Simulation summary

r2SCAN predicts that VIr3 (space group Pm-3m) has a net moment per formula unit of 0.00 μB.

v2-sregTM predicts that NdAlH6 (space group R-3m) (remark: other calculations of this phase find no net moment) has a net moment per formula unit of 3.00 μB.

r2SCAN gives Li4PtAg (space group P-3m1) a net moment per formula unit of 0.00 μB.

LDA gives Co2IrNi3Ga2 (space group P-4m2) (remark: another spin order may be lower) a net moment per formula unit of 3.96 μB.

r2SCAN predicts that KHg4 (space group I4/mmm) has a net moment per formula unit of 0.00 μB.

r2SCAN predicts that LiCaSb (space group F-43m) has a net moment per formula unit of 0.00 μB.

r2SCAN+rVV10 gives Co2B (space group I4/mcm) a net moment per formula unit of 2.66 μB.

LDA predicts that MgCuIn (space group Pnma) has a net moment per formula unit of 0.00 μB.

r2SCAN gives Co4Rh5Zn (space group P4/mmm) a net moment per formula unit of 12.8 μB.

r2SCAN predicts that Co3Sn5Ge (space group C2/m) has a net moment per formula unit of 1.90 μB.

PBEsol predicts that MnSn4TeSe4 (space group I4/m) (remark: another spin order may be lower) has a net moment per formula unit of 5.0 μB.

PBEsol gives NiAu2Ga4Ge2 (space group P-3m1) a net moment per formula unit of 0.00 μB.

r2SCANh predicts that Ag3PTe4 (space group Pmn21) has a net moment per formula unit of 0.00 μB.

BEEF-vdW predicts that Ti2Fe2Rh2SiAl (space group P-4m2) (remark: another spin order may be lower) has a net moment per formula unit of 1.00 μB.

PBEsol+SOC gives CsKNaUCl6 (space group F-43m) (remark: another spin order may be lower) a net moment per formula unit of 2.58 μB.

r2SCANh predicts that CaTi2O4 (space group I41/a) has a net moment per formula unit of 0.00 μB.

PBE gives Nb3Co4Si7 (space group Cmcm) a net moment per formula unit of 0.00 μB.

r2SCAN gives ZnNiCr4Te8 (space group F-43m) (remark: the magnetic order is undecided) a net moment per formula unit of 10.5 μB.

r2SCAN+U gives Co2As2O5 (space group P-1) (remark: the magnetic order is undecided) a net moment per formula unit of 3.00 μB.

PBE+D3(BJ) gives 1T-VTe2 (remark: other calculations of this phase find no net moment) a net moment per formula unit of 0.74 μB.

r2SCAN predicts that Zn4Al2SbAsSe4 (space group C2) has a net moment per formula unit of 0.00 μB.

TM predicts that ZrTaNbMoS8 (space group Pmm2) (remark: doubtful: a missing or small moment may come from starting with too little spin, or none) has a net moment per formula unit of 0.00 μB.

r2SCAN+rVV10 gives CsPS3 (space group R3) a net moment per formula unit of 0.00 μB.

PBEsol predicts that Cu2FeSnS4 (space group P-42m) (remark: other calculations of this phase find no net moment) has a net moment per formula unit of 3.84 μB.